First-principles data

SiC (space group P3m1, no. 156), +1.5% [11-20]/[0001] shear strain by HSE06+BSE => reflectance at 589 nm 21.62 %, refractive index at 589 nm 2.738 [measured: unstrained SiC (moissanite, P63mc): refractive index 2.67]
RuCu₃Ga₅ (space group I-4m2, no. 119) by PBEsol => reflectance at 589 nm 65.99 %, refractive index at 589 nm 3.445, extinction coefficient at 589 nm 4.556, refractive index at 193 nm 0.870, extinction coefficient at 193 nm 2.166
CdSc₂SnO₆ (space group R3, no. 146), ε_[0001] = -0.5%, uniaxial by HSE06+BSE => reflectance at 589 nm 14.21 %, refractive index at 589 nm 2.210
Au₃Zn (space group Immm, no. 71) by r²SCAN => reflectance at 589 nm 74.36 %, refractive index at 589 nm 1.230, extinction coefficient at 589 nm 3.770, refractive index at 193 nm 1.567, extinction coefficient at 193 nm 1.498